With r2SCAN+rVV10, we obtain for the Ir(111)/OsO<sub>2</sub>(110) interface an interfacial cleavage energy of 2.25 J/m^2, a work of adhesion (limited to the metal's work of cohesion) of 2.25 J/m^2, a Young's contact angle of 103 degrees and a separation between the metal and substrate slabs of 1.81 Å. Calculations on hexagonal PtSn(10-11) on a monoclinic LaNbO<sub>4</sub>(22-1) substrate with r2SCAN+rVV10 (remark: this method failed a lab check: work of separation) yield a work of separation (WoS) of 0.95 J/m^2. With r2SCAN+rVV10, we obtain for cubic GaP(110) on an orthorhombic InGaN<sub>2</sub>(100) [wurtzite (11-20)] substrate a work of separation (WoS) of 1.30 J/m^2, a d<sub>min</sub> (film–substrate) of 1.73 Å and an interface dipole Δ of 0.52 eV. With r2SCAN+rVV10, we obtain for monoclinic Nb<sub>2</sub>O<sub>5</sub>(100) on a chalcopyrite AgAlTe<sub>2</sub>(101) substrate a work of separation (WoS) of 0.59 J/m^2, a d<sub>min</sub> (film–substrate) of 1.73 Å and an interface dipole Δ of -0.53 eV. With r2SCAN+rVV10, we obtain for cubic AgBr(100) on a cubic TiNiSn(100) substrate a work of separation (WoS) of 1.68 J/m^2, a d<sub>min</sub> (film–substrate) of 2.51 Å and an interface dipole Δ of 0.0188 eV. With r2SCAN+rVV10, we obtain for cubic TiW(100) [bcc (100)] on a cubic HfN(100) substrate a work of separation (WoS) of 5.04 J/m^2, a d<sub>min</sub> (film–substrate) of 2.14 Å and a work function of TiW minus that of HfN of 1.63 eV. With r2SCAN+rVV10, we obtain for perovskite YScO<sub>3</sub>(100) on a SiC(110) (F-43m) substrate a work of separation (WoS) of 2.90 J/m^2, a d<sub>min</sub> (film–substrate) of 1.69 Å and an interface dipole Δ of -2.35 eV. Calculations on R-3m YOF(0001) on Cmce P(010) with r2SCAN+rVV10 yield a work of separation (WoS) of 0.291 J/m^2, a d<sub>min</sub> (film–substrate) of 3.00 Å and an interface dipole Δ of -0.0837 eV.